We ran r²SCAN on LiTl2LuCl6 in Fm-3m, cubic and found that its unit-cell volume (40 atoms) is 1052 Å³.
When KCuAsO4 in I-4, tetragonal is calculated with r²SCAN, the volume of the conventional unit cell (14 atoms) is 210.3 Å³.